Calculated properties

r²SCAN predicts that allabogdanite (Fe2P) (Pnma) has a plasma frequency ω_p of 1.55 eV, a root-mean-square Fermi velocity of 2.11 ×10⁵ m/s, a resistivity–mean free path product (ρλ) of 51.0 ×10⁻¹⁶ Ω m², a lowest free-carrier plasma energy of 1.52 eV, a maximum plasma energy ħω_p of 1.57 eV and a ρ_0λ along the best axis of 48.6 ×10⁻¹⁶ Ω m². r²SCAN gives the (101) surface of Fe5B3 (I4/mcm) a γ_surf of 2.8 J m-2. HSE06 gives Sb_{Te} in Mg3Se2Te (Cc) (1 in 8) a substitution energy E_sub of 2.6 eV. r²SCAN+rVV10 predicts that CsCoAmSe3 (Cmcm) has a cobalt 3d density of states at the Fermi energy per eV per cobalt atom of 0.57, an americium 6d density of states at the Fermi energy per eV per americium atom of 0.12, an americium 5f density of states at the Fermi energy per eV per americium atom of 1.32 and a selenium 4p density of states at the Fermi energy per eV per selenium atom of 0.14. GGA-PBEsol gives HfZr2Pd4Ge2Si2 (Immm) (remark: without LO-TO splitting) a top zone-centre optical mode of 376 cm^-1. r²SCAN gives ScAu2Al2 (I4/mmm) a real relative permittivity (n² − k²) at 633 nm of -1.9 and an ε″(633 nm) of 18. r²SCAN predicts that TbCo6Ge6 (P6/mmm) has a real relative permittivity (n² − k²) at 633 nm of 6.8 and an ε″(633 nm) of 17. r²SCAN+rVV10 with HSE06 band edges predicts that Te_{i} in ordered Mg0.2Cd0.8Te (I-4m2) has a (+2/+1) thermodynamic transition level above the valence band edge of 0.07 eV, a (+2/+1) thermodynamic transition level below the conduction band edge of 1.79 eV, a (+1/0) thermodynamic transition level above the valence band edge of 0.45 eV and a donor ionization energy (+1/0) of 1.41 eV. r²SCAN predicts that triclinic ZnMoO4 has a highest infrared-active longitudinal optical mode frequency of 1004 cm^-1. r²SCAN gives LiSrBiS3 (P21/m) an effective mass of electrons of 0.44 m₀. r²SCAN predicts that NaCuTiS3 (Pnma) (remark: another defect is cheaper) has a lowest formation energy of an A_B + B_A antisite defect pair of 1.36 eV. HSE06 predicts that Ba2GeO4 (P21/c) has a calculated E_g of 5.2 eV. r²SCAN gives BaCr2As2 (I4/mmm) a slope of ln(magnetic moment) vs. ln(volume) of 0.44 and an incompressibility K of 54.6 GPa. r²SCAN+rVV10 shifted to the HSE06 gap gives Pd3V2S8 (P-3m1) a long-wavelength limit of the optical refractive index n_∞ of 2.97, an electronic dielectric constant of 8.81, a n(589 nm) of 3.77, a long-wavelength Δn of 0.516, a birefringence Δn at 589 nm of 1.102 and a direct-transition absorption onset at α = 1 × 10⁴ cm⁻¹ of 2.25 eV. r²SCAN gives BaAuZn (P63/mmc) a CIELAB lightness L* of 81, a CIE 1976 a* coordinate of -1, a b* of 4 and a metric chroma C*_ab of 4. HSE06 gives CoFeS4 (P21/c) a calculated E_g^dir of 0.80 eV. r²SCAN shifted to the HSE06 gap predicts that CaCoOS (P63mc) has a long-wavelength limit of the optical refractive index n_∞ of 2.16, an electronic dielectric constant of 4.68, a n(589 nm) of 2.26, a long-wavelength Δn of 0.178, a birefringence Δn at 589 nm of 0.230 and a V_d of 15. r²SCAN predicts that Sc2AuSn (I4/mmm) has a cell volume per atom of 21 Å³/atom. r²SCAN gives BaNiPtIn2 (P4/nmm) an absorption cross section per unit volume of a small sphere in water from 400 to 700 nm of 27 μm²/μm³ and an absorption cross section per unit volume of a small sphere in water from 700 to 1350 nm of 5.6 μm²/μm³. r²SCAN predicts that PrRh4B4 (P42/nmc) has a resistivity–mean free path product along the worst axis of 24.0 ×10⁻¹⁶ Ω m². r²SCAN+rVV10 with HSE06 band edges predicts that monolayer MoSe2 on VN(100) (remark: this method failed a lab check: a barrier's change between two contacts, against spectra) has an n-type Schottky barrier of 0.348 eV and a p-type Schottky barrier of 1.457 eV. r²SCAN predicts that β-Li2TiO3 (C2/c) has a dE_g/dP of -8.0 meV/GPa, a calculated volumetric deformation potential of the energy gap of 0.94 eV, a calculated change in the smallest direct energy gap per unit volumetric strain of 0.11 eV and an incompressibility K of 117 GPa. r²SCAN+rVV10 predicts that C10H5BrF6O3S (P-1) has a calculated E_g of 3.2 eV. r²SCAN with spin–orbit coupling predicts that CaIn2As2 (R-3m) (remark: The undoped crystal's own electrons and holes change the coefficient by 10 μV/K or more up to 10¹⁸ per cm³ at 600 K and up to 10¹⁹ at 900 K, and the second set's often at heavier doping and lower temperature too. Those values hang on the gap, and on giving electrons and holes the same relaxation time. r2SCAN usually makes a gap too narrow. HSE06 gives these bands a gap of 0.44 eV) has a thermoelectric power of the undoped crystal at room temperature of -139 μV/K, a thermoelectric power of the undoped crystal at 600 K of -47 μV/K and a thermoelectric power of the undoped crystal at 900 K of -21 μV/K. r²SCAN gives La3AlVS7 (P63) a total magnetic moment per atom of 0.0 μB per atom. r²SCAN gives CaAu3Al7 (R-3c) a resistivity–mean free path product along the worst axis of 23.5 ×10⁻¹⁶ Ω m². r²SCAN+U shifted to the HSE06 gap gives Ba2YCoO5 (P21/c) a long-wavelength limit of the optical refractive index n_∞ of 1.96, an electronic dielectric constant of 3.82, a n(589 nm) of 2.01, a long-wavelength Δn of 0.071, a birefringence Δn at 589 nm of 0.087 and a V_d of 23. r²SCAN with spin–orbit coupling gives free carriers (electrons) in Cu2CdGeSe4 (Pc) (remark: The undoped crystal's own electrons and holes change the coefficient by 10 μV/K or more up to 10¹⁸ per cm³ at 600 K and up to 10¹⁹ at 900 K, and the second set's often at heavier doping and lower temperature too. Those values hang on the gap, and on giving electrons and holes the same relaxation time. r2SCAN usually makes a gap too narrow. HSE06 gives these bands a gap of 0.85 eV) a Seebeck coefficient at 600 K and a carrier concentration of 1e+18 cm⁻³ of -154 μV/K, a Seebeck coefficient at 600 K and a carrier concentration of 1e+19 cm⁻³ of -105 μV/K and a Seebeck coefficient at 600 K and a carrier concentration of 1e+20 cm⁻³ of -80 μV/K. HSE06 predicts that MgTiGe2O7 (C2) has a calculated E_g of 5.3 eV. r²SCAN gives BaTa2F12 (P1) a VB1–VB2 splitting of 0.02 eV. HSE06 gives B_{C} in HgCoC4N4S4 (I-4) (25% B) a calculated gap between the highest occupied and lowest unoccupied levels of 1.412 eV, a net magnetic moment of the simulation cell (spin only) of 4 μB and a maximum site-projected spin moment of 2.844 μB. r²SCAN with spin–orbit coupling gives Sr2MgBiSb (Cmc21) (remark: The undoped crystal's own electrons and holes change the coefficient by 10 μV/K or more up to 10¹⁸ per cm³ at 900 K, and the second set's often at heavier doping and lower temperature too. Those values hang on the gap, and on giving electrons and holes the same relaxation time. r2SCAN usually makes a gap too narrow. HSE06 gives these bands a gap of 0.88 eV) a thermopower S (undoped, a direction, 600 K) of -341 μV/K, a thermopower S (undoped, a direction, 900 K) of -258 μV/K, an undoped thermopower at 600 K with ∇T along b of -129 μV/K, an undoped thermopower at 900 K with ∇T along b of -54 μV/K, an undoped c-axis Seebeck coefficient at 600 K of 152 μV/K and an undoped c-axis Seebeck coefficient at 900 K of 90 μV/K.